Simulation summary

r²SCAN+rVV10 run on monoclinic Ta2HfTe6 (C2/m) finished: magnetization M = 0.07 Bohr magnetons per atom
r²SCAN run on monoclinic Sr2As2O7 (strontium pyroarsenate) (C2/m) finished: CBM effective mass = 0.51 m0
r²SCAN+rVV10 run on C18H10Cl2As2O4 (P21/c) finished: density of states within about 0.4 eV of the Fermi energy = 0.070 states/eV per atom
r²SCAN+rVV10 run on Na2Po5 (C2/m) finished: unscreened plasma frequency = 3.70 eV, rms band velocity at the Fermi level = 6.57 ×10⁵ m/s, product of electrical resistivity ρ and carrier mean free path λ = 27.3 ×10⁻¹⁶ Ω m², minimum plasma frequency = 1.73 eV, maximum Drude plasma frequency = 5.68 eV, resistivity–mean free path product along the best axis = 13.4 ×10⁻¹⁶ Ω m²
HISS run on Sn3Si2 (I41/amd) (remark: doubtful) finished: theoretical Eg (direct) = 0.513 eV
GGA-PBEsol run on monoclinic SnGe2SeTe2 (Cm), (0 1 0) facet, 4.2 Å slab finished: mean nearest-neighbour distance = 2.776 Å, film thickness measured between the outermost atomic centers = 2.502 Å, minimum interatomic distance = 2.750 Å
r²SCAN run on tetragonal Ir3Mn2Ge2 (I4/mmm) finished: density ρ = 13.15 g/cm^3, formation energy ΔEcp relative to the most competing phases = 209 meV/atom, crystal binding energy relative to isolated atoms = 5.28 eV/atom, D(EF) = 0.74 per eV per atom
r²SCAN run on monoclinic Pb2GeSe4O12 (P21/c), T/K = 300 finished: phonon thermal conductivity (κph) = 1.5 W/(m K), κL (isotopically pure) = 1.5 W/(m K), lattice thermal conductivity κL for 100 nm grains = 1.2 W/(m K), thermal diffusivity α (lattice only) = 0.69 mm²/s, ρc_v = 2.17 MJ/(m³ K), heat-capacity-weighted anharmonic linewidth-to-frequency ratio in percent = 2.5
HSE run on tetragonal BeZnSe2 (I-42d), Zn on the Se site finished: double acceptor level (2−/−) above Ev = 3.23 eV, double acceptor level (2−/−) below Ec = 0.38 eV
r²SCAN+rVV10 run on HgNiSe2 (R-3m) finished: theoretical band gap Eg = 0.00 eV
r²SCAN run on tetragonal CuScY2 (P4mm) finished: Vzz at the Sc nucleus = 2.19 ×10²¹ V/m², EFG asymmetry parameter η at the Sc site = 0.00, magnitude of e²qQ/h at the Sc site = 11.6 MHz, highest zero-field quadrupole resonance frequency of the Sc nuclei = 2.49 MHz, Vzz at the Cu nucleus = -0.23 ×10²¹ V/m², EFG asymmetry parameter η at the Cu site = 0.00
r²SCAN+U run on trigonal Fe2ZnBa3O9 (P-3m1) finished: width of the hyperbolic frequency range = 0.00 eV, average interband ε₂ between 800 and 2500 nm = 15